BaSrNiO4 (I4mm) / r²SCAN+U / mean Bader charge (Ba) 1.54 e / mean Bader charge (Sr) 1.60 e / mean Bader charge (Ni) 1.46 e / mean Bader charge (O) -1.15 e
Ag2TiSiO5 (P4/nmm, #129) / r2SCAN / mean electron mass 0.56 electron masses
Ca2PdPt (Fm-3m) / r2SCAN / density of states within about 0.2 eV of the Fermi level 0.223 states/eV per atom / Drude plasma energy (mean over directions) 3.527 eV / resistivity times mean free path, ρλ (mean over directions) 28.82 10⁻¹⁶ Ω m²
BaSrBr2F2 (P4mm) / r2SCAN / mean electron mass 0.56 electron masses
Ba5Bi2OTe (P4/mmm, #123) / r²SCAN+rVV10 / electron mass (in the ab plane) 0.20 m_e / electron mass (along c) 1.0 m_e
Bi2Se3 (P21/m), electrons / HSE06 with spin–orbit coupling / highest power factor over relaxation time (with a coefficient of at least 100 microvolt per K, 300 K) 7.2 ×10¹⁰ W/(m K² s)
Ac2AgUS6 (R3, #146) / r²SCAN+rVV10 / net moment 0.00 μB per atom
Ta4Pd (I4/mmm) / r2SCAN (remark: without LO-TO splitting) / top optical phonon 184 cm⁻¹
In incorporated on Ge or Si sites at the boundary between the Si0.75Ge0.25 layer and the underlying Si(110), 1.19×10¹⁴ per cm² / r2SCAN (remark: the alloy is an ordered stand-in) / energy relative to the main interface site (in place of Si, in the second atomic layer of Si0.75Ge0.25) 0.00 eV / energy relative to the main interface site (in place of Ge, in the interior of Si0.75Ge0.25) 0.03 eV / energy relative to the main interface site (in place of Si, in the interior of Si0.75Ge0.25) -0.02 eV
cubic YHO (F-43m, #216) / r2SCAN / mean electron mass 0.70 electron masses
V2Cr2Al5 (Immm, #71), +2% biaxial strain in the (001) plane / r2SCAN / net moment 0.16 μB per atom
Mn3Fe(PO4)4 (Pm, #6) / r²SCAN+U shifted to the HSE06 gap / refractive index at 589 nm (at 13° from a) 1.86 / refractive index at 589 nm (along b) 1.98 / refractive index at 589 nm (at 14° from c) 1.99
IrPd2Zn5 (I4/mmm, #139) / r2SCAN (remark: metallic, and in good metals electrons carry most of the heat) / bulk over shear modulus 2.72 / longitudinal sound speed 4.69 km/s / transverse sound speed 2.33 km/s / mean sound speed 2.62 km/s / Debye temperature 325 K / minimum lattice thermal conductivity 0.90 W/(m K)
ZrZn12 (I4/mmm, #139) / r2SCAN / elastic constant (C11) 217 GPa / elastic constant (C12) 41.7 GPa / elastic constant (C13) 76.1 GPa / elastic constant (C33) 144 GPa / elastic constant (C44) 72.4 GPa / elastic constant (C66) 50.6 GPa
SrCuSi2 (Pnma, #62) / r2SCAN / interband ε2 (0.5 eV) 28 / interband ε2 (0.75 eV) 25 / interband ε2 (1 eV) 18 / interband ε2 (1.25 eV) 13 / interband ε2 (1.5 eV) 15 / interband ε2 (2 eV) 14
tetragonal GeO2(100) deposited on tetragonal CaO2(001) / r²SCAN+rVV10 / work of separation 0.299 J/m² / shortest distance across 2.60 Å / interface dipole 0.313 eV